DFT results

## ordered Mg0.5Hg0.5Se in R3m, p-type carriers
HSE06+SOC results
S (600 K, doping 1e+18 cm⁻³): 574 μV/K
S (600 K, doping 1e+19 cm⁻³): 379 μV/K
S (600 K, doping 1e+20 cm⁻³): 204 μV/K
S (600 K, doping 1e+21 cm⁻³): 78 μV/K

## Ba2MgB2S6 in C2/m, p-type carriers
HSE06+SOC results
S (600 K, doping 1e+18 cm⁻³): 652 μV/K
S (600 K, doping 1e+19 cm⁻³): 454 μV/K
S (600 K, doping 1e+20 cm⁻³): 257 μV/K
S (600 K, doping 1e+21 cm⁻³): 83 μV/K

## RbLuSe2 (rubidium lutetium selenide) in R-3m, electron transport
r2SCAN+SOC results
S (600 K, doping 1e+18 cm⁻³): -617 μV/K
S (600 K, doping 1e+19 cm⁻³): -419 μV/K
S (600 K, doping 1e+20 cm⁻³): -228 μV/K
S (600 K, doping 1e+21 cm⁻³): -79 μV/K

## L12 HoAl3, p-type carriers
r2SCAN+SOC results
remark: The undoped crystal's own electrons and holes change the coefficient by 10 μV/K or more up to 10²¹ per cm³ at 300 K, up to 10²¹ at 600 K and up to 10²¹ at 900 K, and the second set's often at heavier doping and lower temperature too. Those values, of which some even have their sign reversed, hang on the overlap, and on giving electrons and holes the same relaxation time. r2SCAN can close a real gap. In the DFT code and without spin-orbit coupling, HSE06 gives these bands no gap
S (600 K, doping 1e+18 cm⁻³): 0 μV/K
S (600 K, doping 1e+19 cm⁻³): 0 μV/K
S (600 K, doping 1e+20 cm⁻³): 0 μV/K
S (600 K, doping 1e+21 cm⁻³): -1 μV/K

## Sr2AlO3F in P4/nmm, electron transport
r2SCAN+SOC results
S (600 K, doping 1e+18 cm⁻³): -522 μV/K
S (600 K, doping 1e+19 cm⁻³): -326 μV/K
S (600 K, doping 1e+20 cm⁻³): -155 μV/K
S (600 K, doping 1e+21 cm⁻³): -48 μV/K

## Cs2PbO3 in Cmcm, electrons
HSE06+SOC results
S (600 K, doping 1e+18 cm⁻³): -492 μV/K
S (600 K, doping 1e+19 cm⁻³): -297 μV/K
S (600 K, doping 1e+20 cm⁻³): -125 μV/K
S (600 K, doping 1e+21 cm⁻³): -38 μV/K

## AgMg2InS4 in I-42m, holes
r2SCAN+SOC results
S (600 K, doping 1e+18 cm⁻³): 792 μV/K
S (600 K, doping 1e+19 cm⁻³): 594 μV/K
S (600 K, doping 1e+20 cm⁻³): 397 μV/K
S (600 K, doping 1e+21 cm⁻³): 207 μV/K

## Sr4Bi2O (strontium bismuth oxide) in I4/mmm, electron transport
HSE06+SOC results
S (600 K, doping 1e+18 cm⁻³): -428 μV/K
S (600 K, doping 1e+19 cm⁻³): -239 μV/K
S (600 K, doping 1e+20 cm⁻³): -101 μV/K

## HgC12N6H8Br2 in P-1, p-type carriers
HSE06+SOC results
S (600 K, doping 1e+18 cm⁻³): 699 μV/K
S (600 K, doping 1e+19 cm⁻³): 501 μV/K
S (600 K, doping 1e+20 cm⁻³): 303 μV/K
S (600 K, doping 1e+21 cm⁻³): 111 μV/K

## silver aluminum sulfide (AgAlS2) in R-3m, p-type carriers
HSE06+SOC results
S (600 K, doping 1e+18 cm⁻³): 707 μV/K
S (600 K, doping 1e+19 cm⁻³): 509 μV/K
S (600 K, doping 1e+20 cm⁻³): 312 μV/K
S (600 K, doping 1e+21 cm⁻³): 131 μV/K

## CdAlBiTe (cadmium aluminum bismuth telluride) in R3m, p-type carriers
r2SCAN+SOC results
remark: The undoped crystal's own electrons and holes change the coefficient by 10 μV/K or more up to 10¹⁸ per cm³ at 300 K, up to 10¹⁹ at 600 K and up to 10¹⁹ at 900 K, and the second set's often at heavier doping and lower temperature too. Those values, of which some even have their sign reversed, hang on the gap, and on giving electrons and holes the same relaxation time. r2SCAN can close a real gap. HSE06 gives these bands a gap of 0.08 eV
S (600 K, doping 1e+18 cm⁻³): 8 μV/K
S (600 K, doping 1e+19 cm⁻³): 167 μV/K
S (600 K, doping 1e+20 cm⁻³): 110 μV/K

## protactinium oxytribromide (PaOBr3) in C2/m, electron transport
r2SCAN+SOC results
remark: The electrons are so heavy that they may hop rather than move in bands, which the calculation assumes
S (600 K, doping 1e+18 cm⁻³): -834 μV/K
S (600 K, doping 1e+19 cm⁻³): -636 μV/K
S (600 K, doping 1e+20 cm⁻³): -437 μV/K
S (600 K, doping 1e+21 cm⁻³): -234 μV/K

## PrRh3C in Pm-3m, holes
HSE06 hybrid DFT results
S (600 K, doping 1e+18 cm⁻³): -8 μV/K
S (600 K, doping 1e+19 cm⁻³): -8 μV/K
S (600 K, doping 1e+20 cm⁻³): -8 μV/K
S (600 K, doping 1e+21 cm⁻³): 3 μV/K

## AgC5O3NH4S in C2, holes
r2SCAN+SOC results
remark: The holes are so heavy that they may hop rather than move in bands, which the calculation assumes
S (600 K, doping 1e+18 cm⁻³): 769 μV/K
S (600 K, doping 1e+19 cm⁻³): 570 μV/K
S (600 K, doping 1e+20 cm⁻³): 372 μV/K
S (600 K, doping 1e+21 cm⁻³): 172 μV/K

## zirconium molybdate (ZrMo2O8) in C2/m, electron transport
r2SCAN+SOC results
S (600 K, doping 1e+18 cm⁻³): -648 μV/K
S (600 K, doping 1e+19 cm⁻³): -451 μV/K
S (600 K, doping 1e+20 cm⁻³): -262 μV/K
S (600 K, doping 1e+21 cm⁻³): -118 μV/K

## K3Nb3O6(BO3)2 in P31m, electrons
r2SCAN+SOC results
S (600 K, doping 1e+18 cm⁻³): -582 μV/K
S (600 K, doping 1e+19 cm⁻³): -386 μV/K
S (600 K, doping 1e+20 cm⁻³): -207 μV/K
S (600 K, doping 1e+21 cm⁻³): -86 μV/K

## zinc triflate (ZnC2S2O6F6) in R-3, p-type carriers
HSE06+SOC results
S (600 K, doping 1e+18 cm⁻³): 793 μV/K
S (600 K, doping 1e+19 cm⁻³): 595 μV/K
S (600 K, doping 1e+20 cm⁻³): 396 μV/K
S (600 K, doping 1e+21 cm⁻³): 196 μV/K

## ordered In0.5Al0.5Sb in I-42d, p-type carriers
r2SCAN+SOC results
remark: The undoped crystal's own electrons and holes change the coefficient by 10 μV/K or more up to 10¹⁸ per cm³ at 900 K, and the second set's often at heavier doping and lower temperature too. Those values hang on the gap, and on giving electrons and holes the same relaxation time. r2SCAN usually makes a gap too narrow. HSE06 gives these bands a gap of 1.15 eV
S (600 K, doping 1e+18 cm⁻³): 518 μV/K
S (600 K, doping 1e+19 cm⁻³): 322 μV/K
S (600 K, doping 1e+20 cm⁻³): 149 μV/K
S (600 K, doping 1e+21 cm⁻³): 54 μV/K

## Ag2HgSnTeSe3 in Cm, electron transport
r2SCAN+SOC results
remark: The undoped crystal's own electrons and holes change the coefficient by 10 μV/K or more up to 10¹⁸ per cm³ at 300 K, up to 10¹⁹ at 600 K and up to 10¹⁹ at 900 K, and the second set's often at heavier doping and lower temperature too. Those values hang on the gap, and on giving electrons and holes the same relaxation time. r2SCAN can close a real gap. HSE06 gives these bands a gap of 0.23 eV
S (600 K, doping 1e+18 cm⁻³): -42 μV/K
S (600 K, doping 1e+19 cm⁻³): -81 μV/K
S (600 K, doping 1e+20 cm⁻³): -82 μV/K

## cubic perovskite RbPbF3 in Pm-3m, holes
HSE06+SOC results
S (600 K, doping 1e+18 cm⁻³): 442 μV/K
S (600 K, doping 1e+19 cm⁻³): 249 μV/K
S (600 K, doping 1e+20 cm⁻³): 93 μV/K

## ordered Ga0.5Al0.5N in P3m1, p-type carriers
r2SCAN+SOC results
S (600 K, doping 1e+18 cm⁻³): 728 μV/K
S (600 K, doping 1e+19 cm⁻³): 530 μV/K
S (600 K, doping 1e+20 cm⁻³): 334 μV/K
S (600 K, doping 1e+21 cm⁻³): 160 μV/K

## orthorhombic SiAs2 in Pbam, holes
r2SCAN+SOC results
remark: The undoped crystal's own electrons and holes change the coefficient by 10 μV/K or more up to 10¹⁸ per cm³ at 900 K, and the second set's often at heavier doping and lower temperature too. Those values hang on the gap, and on giving electrons and holes the same relaxation time. r2SCAN usually makes a gap too narrow. HSE06 gives these bands a gap of 1.50 eV
S (600 K, doping 1e+18 cm⁻³): 551 μV/K
S (600 K, doping 1e+19 cm⁻³): 356 μV/K
S (600 K, doping 1e+20 cm⁻³): 184 μV/K
S (600 K, doping 1e+21 cm⁻³): 61 μV/K

## Ba2OSe in P4/nmm, p-type carriers
HSE06+SOC results
S (600 K, doping 1e+18 cm⁻³): 711 μV/K
S (600 K, doping 1e+19 cm⁻³): 512 μV/K
S (600 K, doping 1e+20 cm⁻³): 317 μV/K
S (600 K, doping 1e+21 cm⁻³): 143 μV/K

## KYS2 (potassium yttrium sulfide) in R-3m, p-type carriers
r2SCAN+SOC results
S (600 K, doping 1e+18 cm⁻³): 651 μV/K
S (600 K, doping 1e+19 cm⁻³): 454 μV/K
S (600 K, doping 1e+20 cm⁻³): 265 μV/K
S (600 K, doping 1e+21 cm⁻³): 113 μV/K

## Mg2Al2Te2S3 in P-3m1, electron transport
HSE06+SOC results
S (600 K, doping 1e+18 cm⁻³): -602 μV/K
S (600 K, doping 1e+19 cm⁻³): -405 μV/K
S (600 K, doping 1e+20 cm⁻³): -216 μV/K
S (600 K, doping 1e+21 cm⁻³): -72 μV/K

## ZnTa2O6 in C2/m, electrons
r2SCAN+SOC results
S (600 K, doping 1e+18 cm⁻³): -824 μV/K
S (600 K, doping 1e+19 cm⁻³): -626 μV/K
S (600 K, doping 1e+20 cm⁻³): -428 μV/K
S (600 K, doping 1e+21 cm⁻³): -232 μV/K

## Ba2Sc2(B2O5)(BO3)2 in C2/c, electron transport
r2SCAN+SOC results
S (600 K, doping 1e+18 cm⁻³): -689 μV/K
S (600 K, doping 1e+19 cm⁻³): -491 μV/K
S (600 K, doping 1e+20 cm⁻³): -292 μV/K
S (600 K, doping 1e+21 cm⁻³): -85 μV/K

## LiRhO2 in Fd-3m, holes
HSE06+SOC results
S (600 K, doping 1e+18 cm⁻³): 879 μV/K
S (600 K, doping 1e+19 cm⁻³): 681 μV/K
S (600 K, doping 1e+20 cm⁻³): 483 μV/K
S (600 K, doping 1e+21 cm⁻³): 287 μV/K

## ZnGaAlTe3Se in P1, p-type carriers
HSE06+SOC results
S (600 K, doping 1e+18 cm⁻³): 550 μV/K
S (600 K, doping 1e+19 cm⁻³): 356 μV/K
S (600 K, doping 1e+20 cm⁻³): 193 μV/K
S (600 K, doping 1e+21 cm⁻³): 87 μV/K

## ordered SnSe0.5S1.5 in Cm, electron transport
HSE06+SOC results
S (600 K, doping 1e+18 cm⁻³): -632 μV/K
S (600 K, doping 1e+19 cm⁻³): -434 μV/K
S (600 K, doping 1e+20 cm⁻³): -242 μV/K
S (600 K, doping 1e+21 cm⁻³): -85 μV/K

## Na2UF8 (sodium uranium fluoride) in I4/mmm, p-type carriers
r2SCAN+SOC results
remark: The holes are so heavy that they may hop rather than move in bands, which the calculation assumes
S (600 K, doping 1e+18 cm⁻³): 793 μV/K
S (600 K, doping 1e+19 cm⁻³): 595 μV/K
S (600 K, doping 1e+20 cm⁻³): 397 μV/K
S (600 K, doping 1e+21 cm⁻³): 206 μV/K

## LaY7O12 (lanthanum yttrium oxide) in I212121, p-type carriers
r2SCAN+SOC results
S (600 K, doping 1e+18 cm⁻³): 728 μV/K
S (600 K, doping 1e+19 cm⁻³): 529 μV/K
S (600 K, doping 1e+20 cm⁻³): 331 μV/K
S (600 K, doping 1e+21 cm⁻³): 133 μV/K